According to PW91, V2TiHfO8 (Imm2, No. 44) (remark: another spin order may be lower) has a magnetic moment per formula unit of 2.00 μB.